DFT results

PbRuO$_3$ (lead ruthenium oxide) (P2$_1$/m) (at a pressure of 2 GPa) was studied in LDA (remark: doubtful), where its electron band mass equals 1.06 m0.